Calculated properties

| Formula | Symmetry | System | Functional | Remark | Result |
|---|---|---|---|---|---|
| Pr2(HPO3)3·H2O | P21/c | interstitial Pr, in equilibrium with the phases into which the crystal would decompose | r²SCAN with HSE06 band edges | - | formation energy with Fermi level at valence band top (charge -3) 25.76 eV |
| KNbS2 | P63/mmc | O on S's site, in the growth that favours it most | r²SCAN with HSE06 band edges | - | formation energy with Fermi level at valence band top (charge 0) 1.16 eV |
| In2Se3 (indium sesquiselenide) | Cc, No. 9 | V_{Se}, 4a site (0.12, 0.42, 0.35), most favorable growth conditions for the defect | r²SCAN+rVV10 with HSE06 band edges | - | formation energy with Fermi level at valence band top (charge +2) 0.64 eV; formation energy with Fermi level at valence band top (charge +1) 1.43 eV; formation energy with Fermi level at valence band top (charge 0) 0.55 eV; formation energy with Fermi level at valence band top (charge -1) 2.28 eV; formation energy with Fermi level at valence band top (charge -2) 4.07 eV |
| CoSbS3 | Pnma, No. 62 | S_{Sb}, defect formation energy minimized over growth conditions | r²SCAN with HSE06 band edges | further charges may be stable | formation energy with Fermi level at valence band top (charge -1) 1.89 eV |
| Bi6ZnO7(PO4)2 | C2, No. 5 | H_{i}, defect formation energy minimized over growth conditions | r²SCAN with HSE06 band edges | - | formation energy with Fermi level at valence band top (charge +1) -1.98 eV; formation energy with Fermi level at valence band top (charge -1) 4.52 eV |
| CaAg2SiSe4 | I222, No. 23 | Eu_{Ca}, defect formation energy minimized over growth conditions | r²SCAN+rVV10 with HSE06 band edges | - | formation energy with Fermi level at valence band top (charge +1) 0.71 eV; formation energy with Fermi level at valence band top (charge 0) 0.00 eV |
| Ba2TiO4 | P21/c | interstitial H, in the growth that favours it most | r²SCAN with HSE06 band edges | - | formation energy with Fermi level at valence band top (charge +1) -2.17 eV; formation energy with Fermi level at valence band top (charge -1) 5.45 eV |
| half-Heusler YPdSb | - | V_{Pd}, defect formation energy minimized over growth conditions | r²SCAN with HSE06 band edges | - | formation energy with Fermi level at valence band top (charge 0) 0.37 eV |